Calculated properties

We ran DFT-r2SCAN on a neutral vacant Hf site (Va<sub>Hf</sub>) in ordered Hf<sub>0.25</sub>Ti<sub>0.75</sub>N (Pm-3m, No. 221) (hafnium-rich environment) and found that its formation enthalpy is 3.12 eV.

We ran SevenNet-l3i5 (machine-learned potential) on neutral Zr on the Ti site (Zr<sub>Ti</sub>) in Al<sub>3</sub>TiZr<sub>2</sub> (P6<sub>3</sub>/mmc, No. 194) (vs. pure elements, 36 atoms/cell) and found that its formation enthalpy is 0.18 eV.

When neutral Rh on the Ir site (Rh<sub>Ir</sub>) (site 2 of 2) in Ir<sub>6</sub>MoRh (P-6m2, No. 187) (vs. pure elements, 24 atoms/cell) is calculated with DFT-HSE06 (remark: doubtful: it includes the strain energy of another functional's geometry), the formation enthalpy is 0.00 eV.

We ran DFT-r2SCAN on a neutral vacant C site (Va<sub>C</sub>) in ordered Al<sub>2</sub>CSe<sub>0.5</sub>S<sub>0.5</sub> (I-4, No. 82) (under C-rich growth conditions, 2a site at x = 0, y = 0, z = 0) and found that its formation enthalpy is 2.77 eV.

We ran r2SCAN+D3(BJ) on a neutral vacant Cd site (Va<sub>Cd</sub>) (site 2 of 3) in ordered Cd<sub>0.375</sub>Zn<sub>0.625</sub>S<sub>0.5</sub>Se<sub>0.5</sub> (P3m1, No. 156) (vs. pure elements, 48 atoms/cell) (remark: doubtful: it includes the strain energy of another functional's geometry) and found that its formation enthalpy is 3.29 eV.

When a neutral Ta vacancy (next to 4 C and 2 N) in Ta4WC2N3 (Cm) (30-atom cell, from the pure elements) is calculated with DFT-HSE06 (remark: doubtful: it includes the strain energy of another functional's geometry), the formation enthalpy is 5.96 eV.

When neutral Mo on the Ga site (Mo<sub>Ga</sub>) in CGaMnMo (P6<sub>3</sub>mc, No. 186) (vs. pure elements, 32 atoms/cell) is calculated with DFT (LDA) (remark: doubtful: it includes the strain energy of another functional's geometry), the formation enthalpy is 2.19 eV.

When a neutral Ti vacancy (14-fold site) in Ti3PtO (I4/mcm) (40-atom cell, from the pure elements) is calculated with r2SCAN-L (remark: doubtful: it includes the strain energy of another functional's geometry), the formation enthalpy is 0.81 eV.

We ran r2SCAN+D3(BJ) on a neutral Y-on-Au antisite (site 2 of 2) in YRhAu2 (I-4m2) (32-atom cell, from the pure elements) (remark: doubtful: it includes the strain energy of another functional's geometry) and found that its formation enthalpy is 0.16 eV.

We ran DFT-r2SCAN on a neutral vacant Gd site (Va<sub>Gd</sub>) in Gd<sub>5</sub>Lu<sub>3</sub>O<sub>12</sub> (I2<sub>1</sub>2<sub>1</sub>2<sub>1</sub>, No. 24) (Gd-rich growth, Wyckoff site 4b at x = 0.25, y = 0.97, z = 0) and found that its formation enthalpy is 13.23 eV.